Calculated properties

r²SCAN gives the (100) surface plane of eulytine (Bi4Si3O12) a surface energy per unit area of 1.00 J m-2.